Computed values

FrZnAmSe3 (Cmcm); r²SCAN+rVV10; site-resolved magnetic moment (Am): 6.00 Bohr magnetons